First-principles data

We ran DFT-PBEsol on a neutral Sr(i) center in SrCoSeO6 (#149) (periodic cell with 27 atoms) and found that its electronic density of states near the Fermi level (within about 0.4 eV) is 0.406 states/eV per atom, its spin polarisation near the Fermi level is -28.93 %, its total spin moment ms of the cell is 0.991 Bohr magnetons and its largest atomic spin magnetic moment is 0.519 Bohr magnetons.